C2H10CeCl3O3 in P-1; r2SCAN+rVV10; energy above hull: 81 meV/atom; cohesive energy: 4.01 eV/atom; density: 2.47 g/cm³
Ba6Ag2N in P2_1/c, #14; r2SCAN meta-GGA; energy above hull: 14 meV/atom; cohesive energy: 2.83 eV/atom; density: 4.76 g/cm³
Tl2NdSmSe4 in P2/m; r2SCAN+rVV10 (remark: 4f levels left out); energy above hull: 1 meV/atom; density: 7.06 g/cm³; formation energy with spin-orbit coupling: -1.557 eV/atom
Tl2PbBr2F2 in I4/mmm, #139; r2SCAN+rVV10; energy above hull: 80 meV/atom; cohesive energy: 3.37 eV/atom; density: 7.14 g/cm³; formation energy with spin-orbit coupling: -1.476 eV/atom
Bi5V2O12 in C2; r2SCAN+U; energy above hull: 79 meV/atom; density: 8.26 g/cm³; formation energy with spin-orbit coupling: -1.580 eV/atom